Calculated properties

CsRbOsO4 in No. 5 was studied in TM, where its cell volume V equals 1084 Å³, its number of formula units Z equals 6 and its volume per atom equals 25.82 Å³.